First-principles data

| compound | space group | theory | result |
|---|---|---|---|
| Sr6CdZr(BO3)6 | R-3 | r2SCAN | mean Bader basin volume (Sr) 16.6 Å³; mean Bader basin volume (Cd) 14.5 Å³; mean Bader basin volume (Zr) 9.7 Å³; mean Bader basin volume (B) 1.5 Å³; mean Bader basin volume (O) 15.0 Å³ |
| LaNi₂Ga | Pmmn | r2SCAN | bulk modulus 87 GPa |